{"compound": "La4Ir", "space_group": "Cmce", "method": "DFT-r2SCAN", "magnetisation μ0M [T]": 0.045, "P(EF) [%]": 22}
{"compound": "Cu3TaNbO8", "space_group": "P1", "method": "DFT-r2SCAN", "C45 [GPa]": -0.7, "C46 [GPa]": -21.1, "C56 [GPa]": 6.2}
{"compound": "C5H3ClCuNS", "space_group": "P21/c", "method": "r2SCAN+rVV10 shifted to the HSE06 gap", "refractive index (589 nm, 5° from c)": 2.01, "nb(589 nm)": 2.54, "n (λ = 589 nm, E nearly ⊥ bc)": 2.80}
{"compound": "La3Sc2Ga3O12 garnet", "method": "r2SCANh", "atomic volume [Å³ per atom]": 13.2}
{"compound": "alpha-quartz silica", "space_group": "P3221", "system": "K–Al complex (K(i)–Al(Si))", "method": "DFT-HSE06", "remark": "the host may rearrange around Al_Si–K_i(-2); some electrons of Al_Si–K_i(-2) may be the host's own; shallow levels aren't counted", "lowest stable net charge [e]": -2}
{"compound": "ordered Mg0.75Zn1.25Ge", "space_group": "P-43m", "method": "r2SCAN+D3(BJ)-ATM", "calculated band gap Eg [eV]": 0.00}
{"compound": "Rb5N2I4", "space_group": "P2/m", "method": "r2SCAN+rVV10", "energy above the convex hull [meV/atom]": 24, "cohesive energy Ec [eV/atom]": 3.06, "crystallographic density Dx [g/cm3]": 3.81, "formation energy with SOC [eV/atom]": -1.277}
{"compound": "Cr3N2", "system": "(0001) slab, with a thickness of about 7 Å", "method": "HSE03", "calculated band gap Eg [eV]": 0.00}
{"compound": "BaAu2AlSn", "space_group": "P4/nmm", "method": "rSCAN", "remark": "doubtful: it includes the strain energy of another functional's geometry", "ΔHf [eV/atom]": -0.64}
{"compound": "NiIn2", "space_group": "I4/mcm", "method": "DFT-PBEsol", "remark": "without LO-TO splitting", "highest Γ-point phonon frequency [cm⁻¹]": 207}
{"compound": "SrCa2O3", "space_group": "P-3m1", "method": "DFT-r2SCAN", "average electron effective mass [mₑ]": 0.56}
{"compound": "AgGa2AsS2", "space_group": "Pnnm", "method": "DFT-r2SCAN", "magnetic moment [Bohr magnetons per atom]": 0.00}
{"compound": "CrRhPt", "space_group": "I4mm", "method": "DFT-r2SCAN", "unscreened Drude plasma energy [eV]": 4.80, "plasmonic quality factor −ε1/ε2 at 633 nm": 0.30, "αs (opaque sample) [%]": 30, "visible light transmittance of a 10 nm film [%]": 12, "mean imaginary part of the interband dielectric function from 800 to 2500 nm": 74}
{"compound": "Sr3Ag2Al7", "space_group": "R-3m", "method": "DFT-r2SCAN", "ΔHf [eV/atom]": -0.29}
{"compound": "Ca2AuN", "space_group": "R3m", "method": "DFT-r2SCAN", "ratio of bulk to shear moduli (K/G)": 1.90, "longitudinal wave velocity [km/s]": 4.15, "shear wave velocity [km/s]": 2.31, "Debye-averaged speed of sound [km/s]": 2.57, "Debye temp. [K]": 282, "minimum lattice thermal conductivity κ_min [W/(m K)]": 0.66}
{"compound": "Ni2Pt9In", "space_group": "P4/mmm", "method": "DFT-r2SCAN", "largest spin magnetic moment in an atom-centered sphere [μ_B]": 1.04}
{"compound": "Li2RuIn", "space_group": "F-43m", "method": "DFT-HSE06", "wavenumber of the lowest-lying optical phonon at the Brillouin zone centre (negative if imaginary) [cm⁻¹]": 172.1}
{"compound": "Ti9W4Co", "space_group": "P63/mmc", "method": "DFT-r2SCAN", "ε2^inter(3 eV)": 18, "ε2^inter(5 eV)": 9.8}
{"compound": "ScHf2Rh2", "space_group": "Cmcm", "method": "DFT-r2SCAN", "width of the energy range where the principal components of Re ε differ in sign [eV]": 0.00, "mean imaginary part of the interband dielectric function from 800 to 2500 nm": 46}
{"compound": "Tl2ScGaCl6", "space_group": "R-3", "method": "r2SCAN+rVV10", "average Bader charge of Tl [e]": 0.78, "average Bader charge of Sc [e]": 2.00, "average Bader charge of Ga [e]": 0.77, "average Bader charge of Cl [e]": -0.72}
{"compound": "pseudobrookite-type magnesium dititanate", "system": "n-type carriers", "method": "r2SCAN with spin–orbit coupling", "Seebeck coefficient (1e+18 cm⁻³ doping, 300 K) [uV/K]": -667, "Seebeck coefficient (1e+19 cm⁻³ doping, 300 K) [uV/K]": -469, "Seebeck coefficient (1e+20 cm⁻³ doping, 300 K) [uV/K]": -274, "Seebeck coefficient (1e+21 cm⁻³ doping, 300 K) [uV/K]": -93}
{"compound": "ScTi4In5", "space_group": "P4/mmm", "method": "DFT-r2SCAN", "atomic volume [Å³ per atom]": 19.7}
{"compound": "CsBr2Cl5(01-2) surface", "space_group": "P-1", "method": "r2SCAN+rVV10", "surface energy [J/m2]": 0.19}
{"compound": "Pb(BF4)Br", "space_group": "C2/m", "method": "r2SCAN+rVV10", "average electron effective mass [mₑ]": 1.00}
{"compound": "Cs2CdMnBr6", "space_group": "R-3m", "method": "r2SCAN+U+rVV10", "mean Cs Bader volume [Å^3]": 38.6, "mean Cd Bader volume [Å^3]": 16.4, "mean Mn Bader volume [Å^3]": 12.0, "mean Br Bader volume [Å^3]": 36.7}
{"compound": "FeN4 (iron tetranitride)", "space_group": "P-1", "method": "DFT-r2SCAN", "magnetic moment [Bohr magnetons per atom]": 0.00}
{"compound": "B2 ruthenium monosilicide", "system": "at 600 kelvin", "method": "DFT-r2SCAN", "frequency below which phonons contribute 50% of κL [cm⁻¹]": 163, "frequency below which phonons contribute 90% of κL [cm⁻¹]": 245}
{"compound": "Ba7TiTa16O48", "space_group": "P-31m", "method": "r2SCANh", "crystallographic density Dx [g/cm3]": 7.10, "energy above the convex hull of competing phases [meV/atom]": 56}
{"compound": "orthorhombic MnFeP(101) surface", "system": "MnP-terminated, with Mn beneath", "method": "DFT-r2SCAN", "surface energy [J/m2]": 1.66}
{"compound": "CaAl2Ge2", "space_group": "P-3m1", "system": "mobile holes (h⁺)", "method": "HSE06 with spin–orbit coupling", "peak relaxation-time-normalized power factor at 300 K [×10¹⁰ W/(m K² s)]": 4.8, "peak relaxation-time-normalized power factor at 600 K [×10¹⁰ W/(m K² s)]": 16, "peak relaxation-time-normalized power factor at 900 K [×10¹⁰ W/(m K² s)]": 29}
{"compound": "Li2SrAg2Sb2", "space_group": "R-3m", "method": "DFT-r2SCAN", "N(EF) including spin-orbit coupling [per eV per atom]": 0.09}
{"compound": "CdIn2SiAsP3", "space_group": "Cm", "method": "PET-OMAD-S (machine-learned potential)", "polycrystalline transverse sound velocity [km/s]": 2.620, "Debye temperature derived from elastic moduli [K]": 302.8}